Calculated properties

Calculations on LaTiSnO₆ in I4̄ with DFT-LDA yield a cell volume V of 235.0 Å³ and a number of formula units Z of 2.
With GGA-PBEsol, we obtain for inverse Heusler Ti2FeGa in F-43m a cell volume V of 215.8 Å³, a number of formula units Z of 4 and a volume per atom of 13.49 Å³.